DFT results

- NbMoCN (R3m), at 2.5 GPa: PET-OMAD-S (machine-learned potential) softest optical mode frequency at q = 0 (negative if unstable) 177.1 cm^-1
- trigonal ordered SnS1.5Se0.5 (P-3m1): rVV10 softest optical mode frequency at q = 0 (negative if unstable) 61.81 cm^-1